DFT results

Q: What does r2SCAN + spin-orbit coupling give for Zr3VPd12 intermetallic (space group P4/mmm)?
A: The magnetic polarization J (spin only) is 0.09 T.